HfAs in P4/nmm
functional: DFT-PBEsol
min. optical phonon freq. at Γ (imag. as negative): 57.89 1/cm
ρ_ab (phonon-limited, 300 K): 18.70 μΩ·cm
phonon-induced electrical resistivity in the c direction at 300 K: 54.96 μΩ·cm
electron-phonon mass enhancement parameter λ: 0.541
mean free path l_e of conduction electrons at 300 K: 5.346 nm

K2CrO4 in Pnma
functional: optB88-vdW
cell parameter a: 7.628 angstrom
b: 5.848 angstrom
cell length c: 10.329 angstrom
experiment: a = 5.92 Å (oP28, on the paper's own axes)

YScSe3 in C2/m, Tm-for-Y substitution, in the growth that favours it most
functional: r2SCAN+rVV10 with HSE06 band edges
E_form (E_F at midgap): 0.04 eV

MgNi2O3 in Immm
functional: r2SCAN+U
band gap pressure coefficient: 6.2 meV/GPa
computed band-gap deformation potential dE_g/d ln V: -1.22 eV
computed change in the smallest direct energy gap per unit volumetric strain: -1.52 eV
logarithmic derivative of the magnetic moment with respect to volume: 0.09
inverse volume compressibility: 196 GPa

RhSiTe in P21/c
functional: r2SCAN with spin–orbit coupling
remark: The undoped crystal's own electrons and holes change the coefficient by 10 μV/K or more up to 10¹⁸ per cm³ at 600 K and up to 10¹⁹ at 900 K, and the second set's often at heavier doping and lower temperature too. Those values hang on the gap, and on giving electrons and holes the same relaxation time. r2SCAN usually makes a gap too narrow. HSE06 gives these bands a gap of 0.95 eV
intrinsic Seebeck coefficient at 600 K: 121 uV/K
intrinsic Seebeck coefficient at 900 K: 93 uV/K

P6/mmm AlB2(0001) on P63/mmc Lu(0001)
functional: r2SCAN+rVV10
work of separation per unit area: 4.53 J m⁻²
shortest film–substrate distance: 2.35 angstrom

CuAu3Zn in C2/c
functional: DFT (r2SCAN)
V/N: 15.6 Å^3/atom

La2NiGa10 in I4/mmm
functional: DFT (r2SCAN)
bulk resistivity at room temperature: 29.0 μΩ·cm

HfMnSb2 in P-3m1
functional: DFT (r2SCAN)
computed VBM–CBM gap: 0.00 eV

Fe2P-type Pt2Ge in P-62m, (11-21) surface, another cut
functional: DFT (r2SCAN)
remark: perhaps lowered by a distortion
γ_surf: 1.22 J m⁻²

NpO2F2, freestanding sheet
functional: r2SCAN+rVV10
heat of formation: -3.18 eV atom⁻¹

SnVO4(100) surface in I4_1md, on: cation
functional: r2SCAN+U
NH3 adsorption energy (ΔE_ads) at a cationic metal or metalloid center: -1.32 eV